RbKBr2 in #166 / r2SCAN+rVV10 / conventional cell volume (hexagonal axes) 449.6 Å³ / number of formula units Z 3
Ge3Si in #156 / SCAN / conventional cell volume 87.92 Å³ / number of formula units Z 1
PbB2O4 in #66 / r2SCAN meta-GGA / conventional cell volume 312.3 Å³ / number of atoms in the cell 28 / volume per atom 11.15 Å³
Nb4VNi4P4 in #87 / r2SCAN meta-GGA / conventional cell volume (26 atoms) 337.0 Å³
Hg5Se4Te in I-4m2 / PET-OMat-S (machine-learned potential) / conventional cell volume 640.3 Å³ / number of formula units Z 2 / volume per atom 32.02 Å³
In3AlSb4 in #7 / r2SCAN meta-GGA / conventional cell volume 538.7 Å³ / number of atoms in the cell 16
CaWS4 in #88 / vdW-DF3-opt1 / conventional cell volume (24 atoms) 560.4 Å³
Cs4ClBr3 in #221 / PET-MAD-S 1.6 (machine-learned potential) / conventional cell volume 378.9 Å³ / number of formula units Z 1 / volume per atom 47.37 Å³
Sr3CaPt4Ga2 in #5 / HISS / conventional cell volume 464.7 Å³ / number of formula units Z 2
ZrSnS4 in #10 / PBE+D3(BJ) / conventional cell volume (Z = 1) 133.5 Å³ / volume per atom 22.25 Å³
alpha-Zn3P2 in #137 / PET-OMat-S (machine-learned potential) / conventional cell volume 753.6 Å³ / number of formula units Z 8 / volume per atom 18.84 Å³
CuAlSeS in Cc / r2SCAN+rVV10 / conventional cell volume 315.2 Å³ / number of atoms in the cell 16